Simulation summary

Compound & Symmetry & System & Theory & Remark & Result \\
\hline
orthorhombic YNi$_{2}$Si & Pnma, No. 62 & single barium impurity atom & r²SCAN & it replaces Y; with a chemical potential of -0.67 eV for the replaced atom & heat of solution from its element 2.05 eV \\
monoclinic BaCuCrF$_{7}$ & Cc, No. 9 & - & r2SCAN+U & - & electrons per atom (filled shells, F 2p) 5.7; band centre from the valence band top (filled shells, F 2p) -3.39 eV \\
trigonal LaYSiN$_{2}$O$_{2}$ & P3m1, No. 156 & at the lattice parameters of LaYCN$_{2}$O$_{2}$ & LDA & doubtful & hole mass (harmonic mean over directions) 1.833 m_e \\
amorphous Si$_{0.58}$B$_{0.21}$Ca$_{0.21}$O$_{1.045}$N$_{0.427}$ & - & - & r2SCAN+rVV10 & a learned potential made the glass & electronic dielectric constant 2.87; static dielectric constant 7.44 \\
rock-salt manganous oxide & - & - & HSE06 & in its own antiferromagnetic order & magnetic moment 0.00 μB per atom \\
tetragonal Zn$_{8}$Si & I4/mmm, No. 139 & - & r²SCAN & - & absorption of a small sphere in water (400 to 700 nm) 6.4 μm²/μm³; absorption of a small sphere in water (700 to 1350 nm) 0.61 μm²/μm³ \\
triclinic C$_{14}$H$_{10}$F$_{4}$N$_{2}$O$_{4}$ & P$\bar{1}$, No. 2 & - & r2SCAN+rVV10 & - & mean Bader charge (C) 0.59 e; mean Bader charge (H) 0.19 e; mean Bader charge (O) -1.22 e; mean Bader charge (N) -1.32 e; mean Bader charge (F) -0.67 e \\
rhombohedral AuScS$_{2}$ & R$\bar{3}$m, No. 166 & - & Boltzmann equation in r2SCAN & - & share of the lattice thermal conductivity that is tunnelling between modes at 300 K by the Boltzmann equation in r2SCAN 1.34 %; ratio of the best direction's lattice thermal conductivity to the worst's at 300 K by the Boltzmann equation in r2SCAN 1.38; lattice thermal conductivity in its worst direction at 300 K by the Boltzmann equation in r2SCAN 6.86 W/(m K); mean width of the phonons, as a share of their frequency, at 300 K by the Boltzmann equation in r2SCAN 1.80 %; mean lattice thermal conductivity at 300 K by the Boltzmann equation in r2SCAN 7.74 W/(m K) \\
Ba4Bi3O11 & Amm2 & - & r²SCAN & - & colour CIELAB (L*) 46; colour CIELAB (a*) -1; colour CIELAB (b*) 7; colour CIELAB (C*) 7 \\
Ti$_{3}$Au–Cd$_{2}$SeTe(001) interface & - & - & r2SCAN with HSE06 band edges & this method failed its lab check & hole barrier 1.21 eV \\
monoclinic Dy$_{2}$Hf$_{2}$Mo$_{7}$O$_{28}$ & C2/c, No. 15 & - & r²SCAN & 4f levels left out & energy above hull 0.0 meV/atom; density 4.59 g/cm³; formation energy with spin-orbit coupling -2.634 eV/atom \\
trigonal Cr$_{2}$MoSe$_{4}$Te$_{2}$ & P3m1, No. 156 & at 4.5 GPa & r2SCAN+rVV10 & not the ground state; doubtful & lattice constant a 3.263 Å; lattice constant c 19.44 Å; density 7.145 g/cm³; mean distance to the nearest neighbour 2.505 Å; shortest distance from Se to its first shell of neighbours 2.420 Å; longest distance from Se to its first shell of neighbours 2.422 Å \\